DFT results

[PBEsol+DMFT] paramontroseite vanadium dioxide (VO2) (Pnma), -2.4% biaxial strain in the (010) plane: electronic heat capacity coefficient = 24.480 mJ/(mol K²)
[r2SCAN meta-GGA] tetragonal CaNi2In2 (P4/nmm): formation energy relative to the convex hull = 115 meV atom⁻¹, E_coh per atom = 3.48 eV atom⁻¹, N(EF) = 0.56 per eV per atom, bare Sommerfeld coefficient = 6.55 mJ/(mol K²), calculated density = 6.44 g cm⁻³
[PBEsol+DMFT] monoclinic Sc2FeC2 (C2/m): electronic heat capacity coefficient = 21.900 mJ/(mol K²)
[r²SCAN+rVV10] monoclinic BaMnSe2 (P2_1/c): constant-volume heat capacity (Cv, 50 K) = 45.2 J/(mol K), constant-volume heat capacity (Cv, 100 K) = 75.6 J/(mol K), constant-volume heat capacity (Cv, 200 K) = 92.4 J/(mol K), constant-volume heat capacity (Cv, 298 K) = 96.4 J/(mol K), constant-volume heat capacity (Cv, 600 K) = 98.8 J/(mol K), constant-volume heat capacity (Cv, 1000 K) = 99.6 J/(mol K)
[r²SCAN+rVV10] monoclinic La4CSeS2 (P2/m): formation energy relative to the convex hull = 38 meV atom⁻¹, E_coh per atom = 6.04 eV atom⁻¹, N(EF) = 0.33 per eV per atom, bare Sommerfeld coefficient = 6.24 mJ/(mol K²), calculated density = 5.87 g cm⁻³
[PBEsol+DMFT] tetragonal Ti4RhCo (P4/mmm): electronic heat capacity coefficient = 12.486 mJ/(mol K²)
[r2SCAN meta-GGA] monoclinic Zr6C3ON2 (C2/m): formation energy relative to the convex hull = 9 meV atom⁻¹, E_coh per atom = 7.46 eV atom⁻¹, N(EF) = 0.25 per eV per atom, bare Sommerfeld coefficient = 7.0 mJ/(mol K²), calculated density = 6.89 g cm⁻³
[r²SCAN+rVV10] tetragonal Ca4PtBiO (I4mm): formation energy relative to the convex hull = 106 meV atom⁻¹, E_coh per atom = 4.46 eV atom⁻¹, N(EF) = 0.39 per eV per atom, bare Sommerfeld coefficient = 6.44 mJ/(mol K²), calculated density = 5.69 g cm⁻³, E_form (SOC) = -1.525 eV atom⁻¹
[r2SCAN meta-GGA] tetragonal MgZr2Au3 (P4/mmm): formation energy relative to the convex hull = 59 meV atom⁻¹, E_coh per atom = 4.46 eV atom⁻¹, N(EF) = 0.55 per eV per atom, bare Sommerfeld coefficient = 7.74 mJ/(mol K²), calculated density = 11.61 g cm⁻³, E_form (SOC) = -0.597 eV atom⁻¹
[r²SCAN+rVV10] a-ZrHfLaOxNy (Zr:Hf:La = 84:10:6, O:N = 92:8) (remark: a learned potential made the glass): vibrational entropy S_vib at 300 K = 2.33 k_B per atom, zero point energy EZP = 67.2 meV atom⁻¹
[PBEsol, harmonic, at constant volume] AlSiTe3 (P-31m): harmonic lattice specific heat at 298 K computed with the PBEsol functional = 115.5 J/(mol K)
[r2SCAN meta-GGA] monoclinic Y3CoAl3 (C2/m): formation energy relative to the convex hull = 37 meV atom⁻¹, E_coh per atom = 4.38 eV atom⁻¹, N(EF) = 0.65 per eV per atom, bare Sommerfeld coefficient = 10.78 mJ/(mol K²), calculated density = 4.34 g cm⁻³